Computed values

We ran HSE06 + spin-orbit coupling on AlInSb2 (R3m) and found that its intrinsic a-axis conductivity normalised by the relaxation time τ at 600 K is 0.00041 ×10¹⁸ per Ω m s, its intrinsic a-axis conductivity normalised by the relaxation time τ at 900 K is 0.018 ×10¹⁸ per Ω m s, its undoped electrical conductivity over relaxation time along the c axis at 600 K is 0.00024 ×10¹⁸ per Ω m s and its undoped electrical conductivity over relaxation time along the c axis at 900 K is 0.012 ×10¹⁸ per Ω m s.

When ScB2C2 (Pbam) is calculated with r2SCAN + spin-orbit coupling (remark: The undoped crystal's own electrons and holes change the coefficient by 10 μV/K or more up to 10²¹ per cm³ at 300 K, up to 10²¹ at 600 K and up to 10²¹ at 900 K, and the second set's often at heavier doping and lower temperature too. Those values, of which some even have their sign reversed, hang on the overlap, and on giving electrons and holes the same relaxation time. r2SCAN can close a real gap), the 300 K conductivity-to-relaxation-time ratio (undoped) is 390 ×10¹⁸ per Ω m s, the 600 K conductivity-to-relaxation-time ratio (undoped) is 390 ×10¹⁸ per Ω m s and the 900 K conductivity-to-relaxation-time ratio (undoped) is 390 ×10¹⁸ per Ω m s.

We ran r2SCAN + spin-orbit coupling on SrS2 (I4/mcm) and found that its 900 K conductivity-to-relaxation-time ratio (undoped) is 0.00038 ×10¹⁸ per Ω m s.

We ran HSE06 + spin-orbit coupling on Sc2GeTe4 (C2/m) and found that its 300 K conductivity-to-relaxation-time ratio (undoped) is 5.5e-06 ×10¹⁸ per Ω m s, its 600 K conductivity-to-relaxation-time ratio (undoped) is 0.011 ×10¹⁸ per Ω m s and its 900 K conductivity-to-relaxation-time ratio (undoped) is 0.18 ×10¹⁸ per Ω m s.

When hafnium trisulfide (Cmcm) is calculated with HSE06 + spin-orbit coupling, the 900 K conductivity-to-relaxation-time ratio (undoped) is 0.00011 ×10¹⁸ per Ω m s.

When Sn2BaO3 (C2/c) is calculated with r2SCAN + spin-orbit coupling, the 900 K conductivity-to-relaxation-time ratio (undoped) is 0.0034 ×10¹⁸ per Ω m s.

We ran HSE06 + spin-orbit coupling on Ru3Nb2Ge2 (R3m) and found that its intrinsic a-axis conductivity normalised by the relaxation time τ at 600 K is 0.011 ×10¹⁸ per Ω m s, its intrinsic a-axis conductivity normalised by the relaxation time τ at 900 K is 0.19 ×10¹⁸ per Ω m s, its undoped electrical conductivity over relaxation time along the c axis at 600 K is 0.0099 ×10¹⁸ per Ω m s and its undoped electrical conductivity over relaxation time along the c axis at 900 K is 0.17 ×10¹⁸ per Ω m s.

When MgY2Te4 (C2/m) is calculated with r2SCAN + spin-orbit coupling (remark: The undoped crystal's own electrons and holes change the coefficient by 10 μV/K or more up to 10¹⁸ per cm³ at 900 K, and the second set's often at heavier doping and lower temperature too. Those values hang on the gap, and on giving electrons and holes the same relaxation time. r2SCAN usually makes a gap too narrow. HSE06 gives these bands a gap of 1.25 eV), the σ/τ in the direction of maximum conductivity at zero doping and T = 600 K is 0.00058 ×10¹⁸ per Ω m s, the σ/τ in the direction of maximum conductivity at zero doping and T = 900 K is 0.032 ×10¹⁸ per Ω m s, the second-largest eigenvalue of the σ/τ tensor at zero doping and 600 K is 0.00043 ×10¹⁸ per Ω m s, the second-largest eigenvalue of the σ/τ tensor at zero doping and 900 K is 0.022 ×10¹⁸ per Ω m s, the smallest eigenvalue of the σ/τ tensor at zero doping and 600 K is 0.00025 ×10¹⁸ per Ω m s and the smallest eigenvalue of the σ/τ tensor at zero doping and 900 K is 0.012 ×10¹⁸ per Ω m s.

We ran HSE06 + spin-orbit coupling on MgCaSrAsP (Cmc2_1) and found that its 900 K conductivity-to-relaxation-time ratio (undoped) is 0.00011 ×10¹⁸ per Ω m s.

We ran r2SCAN + spin-orbit coupling on BaSrCu2Se2F2 (P4mm) and found that its 900 K conductivity-to-relaxation-time ratio (undoped) is 0.00014 ×10¹⁸ per Ω m s.

We ran HSE06 + spin-orbit coupling on PbSn3Te4 (Cmmm) and found that its intrinsic a-axis conductivity normalised by the relaxation time τ at room temperature is 0.81 ×10¹⁸ per Ω m s, its intrinsic a-axis conductivity normalised by the relaxation time τ at 600 K is 2.5 ×10¹⁸ per Ω m s, its intrinsic a-axis conductivity normalised by the relaxation time τ at 900 K is 5.7 ×10¹⁸ per Ω m s, its σ_bb/τ at zero doping and T = 300 K is 0.69 ×10¹⁸ per Ω m s, its σ_bb/τ at zero doping and T = 600 K is 2.1 ×10¹⁸ per Ω m s and its σ_bb/τ at zero doping and T = 900 K is 4.7 ×10¹⁸ per Ω m s.

When Pd3NiZrHf2As4 (Pm) is calculated with HSE06 + spin-orbit coupling, the σ/τ in the direction of maximum conductivity at zero doping and T = 300 K is 34 ×10¹⁸ per Ω m s, the σ/τ in the direction of maximum conductivity at zero doping and T = 600 K is 37 ×10¹⁸ per Ω m s, the σ/τ in the direction of maximum conductivity at zero doping and T = 900 K is 40 ×10¹⁸ per Ω m s, the second-largest eigenvalue of the σ/τ tensor at zero doping and 300 K is 27 ×10¹⁸ per Ω m s, the second-largest eigenvalue of the σ/τ tensor at zero doping and 600 K is 28 ×10¹⁸ per Ω m s and the second-largest eigenvalue of the σ/τ tensor at zero doping and 900 K is 29 ×10¹⁸ per Ω m s.

When AsS2 (C2) is calculated with r2SCAN + spin-orbit coupling, the σ/τ in the direction of maximum conductivity at zero doping and T = 900 K is 0.00012 ×10¹⁸ per Ω m s, the second-largest eigenvalue of the σ/τ tensor at zero doping and 900 K is 0.00011 ×10¹⁸ per Ω m s and the smallest eigenvalue of the σ/τ tensor at zero doping and 900 K is 3.6e-05 ×10¹⁸ per Ω m s.

When Cu2ZrTe2Se (C2/m) is calculated with r2SCAN + spin-orbit coupling (remark: The undoped crystal's own electrons and holes change the coefficient by 10 μV/K or more up to 10¹⁸ per cm³ at 300 K, up to 10¹⁹ at 600 K and up to 10²⁰ at 900 K, and the second set's often at heavier doping and lower temperature too. Those values hang on the gap, and on giving electrons and holes the same relaxation time. r2SCAN usually makes a gap too narrow. HSE06 gives these bands a gap of 0.60 eV), the σ/τ in the direction of maximum conductivity at zero doping and T = 300 K is 0.041 ×10¹⁸ per Ω m s, the σ/τ in the direction of maximum conductivity at zero doping and T = 600 K is 1.1 ×10¹⁸ per Ω m s, the σ/τ in the direction of maximum conductivity at zero doping and T = 900 K is 3.8 ×10¹⁸ per Ω m s, the second-largest eigenvalue of the σ/τ tensor at zero doping and 300 K is 0.0091 ×10¹⁸ per Ω m s, the second-largest eigenvalue of the σ/τ tensor at zero doping and 600 K is 0.24 ×10¹⁸ per Ω m s and the second-largest eigenvalue of the σ/τ tensor at zero doping and 900 K is 0.86 ×10¹⁸ per Ω m s.

We ran r2SCAN + spin-orbit coupling on NaGe3P3 (Pmc2_1) and found that its 900 K conductivity-to-relaxation-time ratio (undoped) is 0.0014 ×10¹⁸ per Ω m s.

We ran r2SCAN + spin-orbit coupling on Al2AsP (P-4m2) and found that its 900 K conductivity-to-relaxation-time ratio (undoped) is 0.00045 ×10¹⁸ per Ω m s.

We ran r2SCAN + spin-orbit coupling on Sn2Hg3Ag4Se9 (P1) (remark: The undoped crystal's own electrons and holes change the coefficient by 10 μV/K or more up to 10¹⁸ per cm³ at 600 K and up to 10¹⁹ at 900 K, and the second set's often at heavier doping and lower temperature too. Those values, of which some even have their sign reversed, hang on the gap, and on giving electrons and holes the same relaxation time. r2SCAN usually makes a gap too narrow. HSE06 gives these bands a gap of 0.95 eV) and found that its 300 K conductivity-to-relaxation-time ratio (undoped) is 6.7e-05 ×10¹⁸ per Ω m s, its 600 K conductivity-to-relaxation-time ratio (undoped) is 0.032 ×10¹⁸ per Ω m s and its 900 K conductivity-to-relaxation-time ratio (undoped) is 0.31 ×10¹⁸ per Ω m s.

We ran r2SCAN + spin-orbit coupling on InGeTe3 (R-3) (remark: The undoped crystal's own electrons and holes change the coefficient by 10 μV/K or more up to 10¹⁹ per cm³ at 900 K, and the second set's often at heavier doping and lower temperature too. Those values hang on the gap, and on giving electrons and holes the same relaxation time. r2SCAN usually makes a gap too narrow. HSE06 gives these bands a gap of 0.95 eV) and found that its 600 K conductivity-to-relaxation-time ratio (undoped) is 0.0063 ×10¹⁸ per Ω m s and its 900 K conductivity-to-relaxation-time ratio (undoped) is 0.14 ×10¹⁸ per Ω m s.

When CuScSi (P-62m) is calculated with r2SCAN + spin-orbit coupling (remark: The undoped crystal's own electrons and holes change the coefficient by 10 μV/K or more up to 10²¹ per cm³ at 300 K, up to 10²¹ at 600 K and up to 10²¹ at 900 K, and the second set's often at heavier doping and lower temperature too. Those values, of which some even have their sign reversed, hang on the overlap, and on giving electrons and holes the same relaxation time. r2SCAN can close a real gap. HSE06 gives these bands no gap), the 300 K conductivity-to-relaxation-time ratio (undoped) is 97 ×10¹⁸ per Ω m s, the 600 K conductivity-to-relaxation-time ratio (undoped) is 96 ×10¹⁸ per Ω m s and the 900 K conductivity-to-relaxation-time ratio (undoped) is 98 ×10¹⁸ per Ω m s.

We ran r2SCAN + spin-orbit coupling on K2GeAs2 (Ibam) (remark: The undoped crystal's own electrons and holes change the coefficient by 10 μV/K or more up to 10¹⁸ per cm³ at 900 K, and the second set's often at heavier doping and lower temperature too. Those values hang on the gap, and on giving electrons and holes the same relaxation time. r2SCAN usually makes a gap too narrow. HSE06 gives these bands a gap of 1.58 eV) and found that its intrinsic a-axis conductivity normalised by the relaxation time τ at 600 K is 8.7e-05 ×10¹⁸ per Ω m s, its intrinsic a-axis conductivity normalised by the relaxation time τ at 900 K is 0.0055 ×10¹⁸ per Ω m s, its σ_bb/τ at zero doping and T = 600 K is 9.4e-05 ×10¹⁸ per Ω m s, its σ_bb/τ at zero doping and T = 900 K is 0.0058 ×10¹⁸ per Ω m s, its undoped electrical conductivity over relaxation time along the c axis at 600 K is 0.00030 ×10¹⁸ per Ω m s and its undoped electrical conductivity over relaxation time along the c axis at 900 K is 0.021 ×10¹⁸ per Ω m s.

When Ca3As2P (P-62m) is calculated with HSE06 + spin-orbit coupling, the 300 K conductivity-to-relaxation-time ratio (undoped) is 0.0017 ×10¹⁸ per Ω m s, the 600 K conductivity-to-relaxation-time ratio (undoped) is 0.18 ×10¹⁸ per Ω m s and the 900 K conductivity-to-relaxation-time ratio (undoped) is 1.2 ×10¹⁸ per Ω m s.

When Pb2CdUO6 (P21/c) is calculated with r2SCAN + spin-orbit coupling, the σ/τ in the direction of maximum conductivity at zero doping and T = 900 K is 0.00036 ×10¹⁸ per Ω m s, the second-largest eigenvalue of the σ/τ tensor at zero doping and 900 K is 0.00032 ×10¹⁸ per Ω m s and the smallest eigenvalue of the σ/τ tensor at zero doping and 900 K is 0.00022 ×10¹⁸ per Ω m s.

We ran r2SCAN + spin-orbit coupling on SrP (P-62m) (remark: The undoped crystal's own electrons and holes change the coefficient by 10 μV/K or more up to 10¹⁹ per cm³ at 900 K, and the second set's often at heavier doping and lower temperature too. Those values hang on the gap, and on giving electrons and holes the same relaxation time. r2SCAN usually makes a gap too narrow. HSE06 gives these bands a gap of 1.12 eV) and found that its intrinsic a-axis conductivity normalised by the relaxation time τ at 600 K is 0.0017 ×10¹⁸ per Ω m s, its intrinsic a-axis conductivity normalised by the relaxation time τ at 900 K is 0.034 ×10¹⁸ per Ω m s, its undoped electrical conductivity over relaxation time along the c axis at 600 K is 0.0086 ×10¹⁸ per Ω m s and its undoped electrical conductivity over relaxation time along the c axis at 900 K is 0.18 ×10¹⁸ per Ω m s.

When BiCoTi (F-43m) is calculated with r2SCAN + spin-orbit coupling (remark: The undoped crystal's own electrons and holes change the coefficient by 10 μV/K or more up to 10¹⁹ per cm³ at 900 K, and the second set's often at heavier doping and lower temperature too. Those values hang on the gap, and on giving electrons and holes the same relaxation time. HSE06 gives these bands a gap of 1.10 eV), the 600 K conductivity-to-relaxation-time ratio (undoped) is 0.0013 ×10¹⁸ per Ω m s and the 900 K conductivity-to-relaxation-time ratio (undoped) is 0.061 ×10¹⁸ per Ω m s.

We ran r2SCAN + spin-orbit coupling on MgCaBaSbP (Cmc2_1) (remark: The undoped crystal's own electrons and holes change the coefficient by 10 μV/K or more up to 10¹⁸ per cm³ at 900 K, and the second set's often at heavier doping and lower temperature too. Those values hang on the gap, and on giving electrons and holes the same relaxation time. r2SCAN usually makes a gap too narrow. HSE06 gives these bands a gap of 1.19 eV) and found that its intrinsic a-axis conductivity normalised by the relaxation time τ at 600 K is 0.00087 ×10¹⁸ per Ω m s, its intrinsic a-axis conductivity normalised by the relaxation time τ at 900 K is 0.036 ×10¹⁸ per Ω m s, its σ_bb/τ at zero doping and T = 600 K is 0.00013 ×10¹⁸ per Ω m s, its σ_bb/τ at zero doping and T = 900 K is 0.0050 ×10¹⁸ per Ω m s, its undoped electrical conductivity over relaxation time along the c axis at 600 K is 0.00026 ×10¹⁸ per Ω m s and its undoped electrical conductivity over relaxation time along the c axis at 900 K is 0.011 ×10¹⁸ per Ω m s.

We ran HSE06 + spin-orbit coupling on CdAg2SiTe2Se2 (Fmm2) and found that its intrinsic a-axis conductivity normalised by the relaxation time τ at 600 K is 0.00084 ×10¹⁸ per Ω m s, its intrinsic a-axis conductivity normalised by the relaxation time τ at 900 K is 0.031 ×10¹⁸ per Ω m s, its σ_bb/τ at zero doping and T = 600 K is 0.00056 ×10¹⁸ per Ω m s, its σ_bb/τ at zero doping and T = 900 K is 0.020 ×10¹⁸ per Ω m s, its undoped electrical conductivity over relaxation time along the c axis at 600 K is 0.00050 ×10¹⁸ per Ω m s and its undoped electrical conductivity over relaxation time along the c axis at 900 K is 0.018 ×10¹⁸ per Ω m s.

We ran r2SCAN + spin-orbit coupling on HgMgSeS (R3m) (remark: The undoped crystal's own electrons and holes change the coefficient by 10 μV/K or more up to 10¹⁸ per cm³ at 900 K, and the second set's often at heavier doping and lower temperature too. Those values hang on the gap, and on giving electrons and holes the same relaxation time. r2SCAN usually makes a gap too narrow. HSE06 gives these bands a gap of 1.12 eV) and found that its 600 K conductivity-to-relaxation-time ratio (undoped) is 0.0042 ×10¹⁸ per Ω m s and its 900 K conductivity-to-relaxation-time ratio (undoped) is 0.075 ×10¹⁸ per Ω m s.

When BiBa4SbO (I4mm) is calculated with r2SCAN + spin-orbit coupling (remark: The undoped crystal's own electrons and holes change the coefficient by 10 μV/K or more up to 10¹⁹ per cm³ at 900 K, and the second set's often at heavier doping and lower temperature too. Those values hang on the gap, and on giving electrons and holes the same relaxation time. r2SCAN usually makes a gap too narrow. HSE06 gives these bands a gap of 0.70 eV), the 300 K conductivity-to-relaxation-time ratio (undoped) is 2.6e-05 ×10¹⁸ per Ω m s, the 600 K conductivity-to-relaxation-time ratio (undoped) is 0.014 ×10¹⁸ per Ω m s and the 900 K conductivity-to-relaxation-time ratio (undoped) is 0.14 ×10¹⁸ per Ω m s.

We ran r2SCAN + spin-orbit coupling on AuYTe2 (Amm2) (remark: The undoped crystal's own electrons and holes change the coefficient by 10 μV/K or more up to 10²¹ per cm³ at 300 K, up to 10²¹ at 600 K and up to 10²¹ at 900 K, and the second set's often at heavier doping and lower temperature too. Those values, of which some even have their sign reversed, hang on the overlap, and on giving electrons and holes the same relaxation time. r2SCAN can close a real gap. HSE06 gives these bands no gap) and found that its 300 K conductivity-to-relaxation-time ratio (undoped) is 480 ×10¹⁸ per Ω m s, its 600 K conductivity-to-relaxation-time ratio (undoped) is 480 ×10¹⁸ per Ω m s and its 900 K conductivity-to-relaxation-time ratio (undoped) is 470 ×10¹⁸ per Ω m s.

We ran HSE06 + spin-orbit coupling on chalcopyrite cadmium tin arsenide (I-42d) and found that its intrinsic a-axis conductivity normalised by the relaxation time τ at room temperature is 0.0049 ×10¹⁸ per Ω m s, its intrinsic a-axis conductivity normalised by the relaxation time τ at 600 K is 0.17 ×10¹⁸ per Ω m s, its intrinsic a-axis conductivity normalised by the relaxation time τ at 900 K is 0.64 ×10¹⁸ per Ω m s, its undoped electrical conductivity over relaxation time along the c axis at room temperature is 0.0064 ×10¹⁸ per Ω m s, its undoped electrical conductivity over relaxation time along the c axis at 600 K is 0.20 ×10¹⁸ per Ω m s and its undoped electrical conductivity over relaxation time along the c axis at 900 K is 0.74 ×10¹⁸ per Ω m s.

We ran HSE06 + spin-orbit coupling on ZnCuLaP2 (P3m1) and found that its intrinsic a-axis conductivity normalised by the relaxation time τ at room temperature is 0.00023 ×10¹⁸ per Ω m s, its intrinsic a-axis conductivity normalised by the relaxation time τ at 600 K is 0.069 ×10¹⁸ per Ω m s, its intrinsic a-axis conductivity normalised by the relaxation time τ at 900 K is 0.62 ×10¹⁸ per Ω m s, its undoped electrical conductivity over relaxation time along the c axis at room temperature is 0.00022 ×10¹⁸ per Ω m s, its undoped electrical conductivity over relaxation time along the c axis at 600 K is 0.070 ×10¹⁸ per Ω m s and its undoped electrical conductivity over relaxation time along the c axis at 900 K is 0.62 ×10¹⁸ per Ω m s.

We ran r2SCAN + spin-orbit coupling on Bi2Ba3TeO9 (P-3c1) and found that its intrinsic a-axis conductivity normalised by the relaxation time τ at 900 K is 0.00017 ×10¹⁸ per Ω m s and its undoped electrical conductivity over relaxation time along the c axis at 900 K is 0.00012 ×10¹⁸ per Ω m s.